Calculations on alpha-Li$_{2}$MnSnS$_{4}$ with DFT (r2SCAN) yield a cell volume (Z = 4) of 707.2 Å³.
With DFT-PBE, we obtain for tetragonal TlInTe2 [I4/mcm] a cell volume of 555.3 Å³, a number of formula units Z of 4 and a volume per atom of 34.71 Å³.